Simulation summary

Compound; Space group; Theory; In 5s contribution to N(E_F) in states per eV per In atom; In 5p contribution to N(E_F) in states per eV per In atom; Ga 4s contribution to N(E_F) in states per eV per Ga atom; Ga 4p contribution to N(E_F) in states per eV per Ga atom; Bi 6s contribution to N(E_F) in states per eV per Bi atom; Bi 6p contribution to N(E_F) in states per eV per Bi atom
BiGa2In8; C2/m; r2SCAN meta-GGA; 0.13; 0.30; 0.11; 0.30; 0.039; 0.61